r²SCAN predicts that Bi1 O6 Ru1 Sr2 [No. 12] has a V/N of 14 Å3/atom.
r²SCAN gives Cr1 Ta11 [No. 65] a V/N of 18 Å3/atom.
HSE predicts that As2 Si2 Ta1 V1 [No. 99] has a lowest optical-branch frequency at the BZ center (negative for an imaginary mode) of 106.4 1/cm.
r²SCAN predicts that ScMgPtZn [F-43m] has an unscreened Drude plasma frequency ħω_p of 5.88 eV, a lowest plasmon energy of 13.04 eV, a localized surface plasmon resonance quality factor −ε1/ε2 at 633 nm of 1.1, a solar-weighted absorptance of an optically thick sample of 35 %, a fraction of daylight transmitted by a 10-nm-thick film of 51 % and an average interband contribution to Im(ε) in the 800–2500 nm range of 33.
r²SCAN+rVV10 gives Hf1 Ir2 [No. 141] a mass per unit volume of 19.72 g/cm^3, an energy above the convex hull of competing phases of -9 meV/atom, a cohesive energy of 8.21 eV per atom and a density of states at the Fermi level of 0.54 per eV per atom.
r²SCAN+rVV10 with HSE06 band edges predicts that cubic niobium monoxide (100) on a tetragonal tellurium dioxide (101) substrate (remark: this method failed a lab check: a barrier's change between two metals on one substrate) has an n-type Schottky barrier height of 1.74 eV and a p-type Schottky barrier height of 2.38 eV.
LDA predicts that zirconium tritelluride (ZrTe3) [No. 63] (pressure: 4.5 GPa) has an average DOS within approximately ±0.2 eV of the Fermi level of 0.298 states/eV per atom.
WC gives Al2 Ca1 Mg1 Zn2 [No. 164] a V/N of 19 Å3/atom.